BEEF-vdW run on Co2CrS4 (P-42m) (remark: doubtful: it relaxed to a cell whose proportions differ from the given one's by over 8%; another spin order may be lower) finished: magnetic moment = 1.99 μB/formula unit
r²SCAN+U run on Mg6VO8 (Fm-3m) (remark: the magnetic order is undecided) finished: magnetic moment = 1.00 μB/formula unit
r²SCAN+rVV10 run on Ni2MgY2 (P4/mbm) finished: magnetic moment = 0.00 μB/formula unit
HSEsol run on LiCd15Ge15BiAs32 (P-4) finished: magnetic moment = 0.00 μB/formula unit